formula, space group, case, functional, remark, result
stibioclaudetite (SbAsO3), P21/c, "Cl on O's site, site 4e at 0.02 0.59 0.67", r²SCAN+rVV10 with HSE06 band edges, further charges may be stable, zero phonon line (hole capture at charge -1) 2.67 eV; relaxation energy (hole capture at charge -1) 1.35 eV; mean phonon energy (hole capture at charge -1) 31 meV; classical barrier to nonradiative capture (hole capture at charge -1) 0.32 eV; emission peak if radiative (hole capture at charge -1) 1.32 eV; emission width at 300 K (hole capture at charge -1) 0.66 eV
BaZr₄P₆O₂₄, R-3, "fluorine substitutional on oxygen (F_O), site (0.07, 0.22, 0.7), multiplicity 18, Wyckoff letter f", r²SCAN with HSE06 band edges, -, zero phonon line (hole capture at charge -1) 3.76 eV; relaxation energy (hole capture at charge -1) 1.73 eV; mean phonon energy (hole capture at charge -1) 85 meV; lower bound on the Huang Rhys factor (hole capture at charge -1) 20.4; classical barrier to nonradiative capture (hole capture at charge -1) 0.60 eV; emission peak if radiative (hole capture at charge -1) 2.04 eV
CaSn2F6, P-1, "O on F's site, site 2i at 0.41 0.94 0.11", r²SCAN+rVV10 with HSE06 band edges, -, zero phonon line (electron capture at charge 0) 3.24 eV; relaxation energy (electron capture at charge 0) 1.32 eV; mean phonon energy (electron capture at charge 0) 47 meV; lower bound on the Huang Rhys factor (electron capture at charge 0) 28.0; classical barrier to nonradiative capture (electron capture at charge 0) 0.70 eV; emission peak if radiative (electron capture at charge 0) 1.92 eV
AlTaO4, C2/m, interstitial O, r²SCAN with HSE06 band edges, further charges may be stable, zero phonon line (hole capture at charge -2) 2.94 eV; relaxation energy (hole capture at charge -2) 1.32 eV; mean phonon energy (hole capture at charge -2) 46 meV; lower bound on the Huang Rhys factor (hole capture at charge -2) 28.6; classical barrier to nonradiative capture (hole capture at charge -2) 0.50 eV; emission peak if radiative (hole capture at charge -2) 1.62 eV
stibnite-type BiSbSe₃, -, tin substitutional on antimony (Sn_Sb), r²SCAN+rVV10 with HSE06 band edges, further charges may be stable, zero phonon line (electron capture at charge 0) 0.85 eV; relaxation energy (electron capture at charge 0) 0.37 eV; mean phonon energy (electron capture at charge 0) 15 meV; lower bound on the Huang Rhys factor (electron capture at charge 0) 24.6; classical barrier to nonradiative capture (electron capture at charge 0) 0.16 eV; emission peak if radiative (electron capture at charge 0) 0.48 eV
Cd₃MgS₄, P-43m, magnesium vacancy defect (v_Mg), r²SCAN+rVV10 with HSE06 band edges, further charges may be stable, zero phonon line (electron capture at charge -1) 1.20 eV; relaxation energy (electron capture at charge -1) 0.61 eV; mean phonon energy (electron capture at charge -1) 18 meV; lower bound on the Huang Rhys factor (electron capture at charge -1) 33.5; classical barrier to nonradiative capture (electron capture at charge -1) 0.15 eV; emission peak if radiative (electron capture at charge -1) 0.60 eV
TaBa₃NaO₆, R-3c, barium vacancy defect (v_Ba), r²SCAN with HSE06 band edges, -, zero phonon line (electron capture at charge -1) 3.62 eV; relaxation energy (electron capture at charge -1) 1.22 eV; mean phonon energy (electron capture at charge -1) 49 meV; lower bound on the Huang Rhys factor (electron capture at charge -1) 25.0; classical barrier to nonradiative capture (electron capture at charge -1) 1.18 eV; emission peak if radiative (electron capture at charge -1) 2.40 eV
ScBiO₄, Cmmm, "oxygen vacancy defect (v_O), 4g (0.31, 0, 0)", r²SCAN with HSE06 band edges, further charges may be stable, zero phonon line (hole capture at charge +1) 1.21 eV; relaxation energy (hole capture at charge +1) 0.86 eV; mean phonon energy (hole capture at charge +1) 45 meV; lower bound on the Huang Rhys factor (hole capture at charge +1) 19.3; classical barrier to nonradiative capture (hole capture at charge +1) 0.03 eV
Nb₃Sc₁₁O₂₄, P1, "oxygen vacancy defect (v_O), Wyckoff site 1a, x = 0.31, y = 0.76, z = 0.12", r²SCAN with HSE06 band edges, further charges may be stable, zero phonon line (hole capture at charge +1) 3.51 eV
AgYBaSe₃, Cmcm, "selenium vacancy defect (v_Se), site (0, 0.36, 0.05), multiplicity 8, Wyckoff letter f", r²SCAN+rVV10 with HSE06 band edges, further charges may be stable, zero phonon line (electron capture at charge +1) 1.04 eV; relaxation energy (electron capture at charge +1) 0.52 eV; mean phonon energy (electron capture at charge +1) 15 meV; lower bound on the Huang Rhys factor (electron capture at charge +1) 35.5; classical barrier to nonradiative capture (electron capture at charge +1) 0.13 eV; emission peak if radiative (electron capture at charge +1) 0.52 eV
Rb₂OHBr, P2₁/m, fluorine substitutional on oxygen (F_O), r²SCAN+rVV10 with HSE06 band edges, -, zero phonon line (hole capture at charge -1) 3.49 eV; relaxation energy (hole capture at charge -1) 1.31 eV; mean phonon energy (hole capture at charge -1) 25 meV; lower bound on the Huang Rhys factor (hole capture at charge -1) 52.9; classical barrier to nonradiative capture (hole capture at charge -1) 0.91 eV; emission peak if radiative (hole capture at charge -1) 2.18 eV
K₈At₅Br₃, R-3m, oxygen substitutional on bromine (O_Br), r²SCAN+rVV10 with HSE06 band edges, -, zero phonon line (electron capture at charge 0) 2.29 eV; relaxation energy (electron capture at charge 0) 1.83 eV
monoclinic double perovskite NbInSr₂O₆, -, strontium-on-indium antisite defect (Sr_In), r²SCAN with HSE06 band edges, further charges may be stable, zero phonon line (electron capture at charge 0) 4.21 eV; relaxation energy (electron capture at charge 0) 1.49 eV; mean phonon energy (electron capture at charge 0) 54 meV; lower bound on the Huang Rhys factor (electron capture at charge 0) 27.5; classical barrier to nonradiative capture (electron capture at charge 0) 1.25 eV; emission peak if radiative (electron capture at charge 0) 2.72 eV
diamminemagnesium chloride, C2/m, oxygen substitutional on chlorine (O_Cl), r²SCAN+rVV10 with HSE06 band edges, "The perfect crystal gains by a distortion that a defect or a carrier set off in another calculation, so it is probably unstable at 0 K, and these numbers are for the undistorted form", zero phonon line (electron capture at charge 0) 3.68 eV; relaxation energy (electron capture at charge 0) 1.65 eV; mean phonon energy (electron capture at charge 0) 57 meV; classical barrier to nonradiative capture (electron capture at charge 0) 0.63 eV; emission peak if radiative (electron capture at charge 0) 2.03 eV; emission width at 300 K (electron capture at charge 0) 0.81 eV
TiBa₄Sb₄, P4₂/nmc, tellurium substitutional on antimony (Te_Sb), r²SCAN+rVV10 with HSE06 band edges, further charges may be stable, zero phonon line (hole capture at charge 0) 0.82 eV; relaxation energy (hole capture at charge 0) 0.25 eV; mean phonon energy (hole capture at charge 0) 17 meV; emission peak if radiative (hole capture at charge 0) 0.57 eV
Y₂Ba₃O₆, I4/mmm, "nitrogen substitutional on oxygen (N_O), Wyckoff 4e, x = 0, y = 0, z = 0.3", r²SCAN with HSE06 band edges, further charges may be stable, zero phonon line (electron capture at charge 0) 2.17 eV; relaxation energy (electron capture at charge 0) 0.98 eV; mean phonon energy (electron capture at charge 0) 36 meV; lower bound on the Huang Rhys factor (electron capture at charge 0) 27.4; classical barrier to nonradiative capture (electron capture at charge 0) 0.36 eV; emission peak if radiative (electron capture at charge 0) 1.19 eV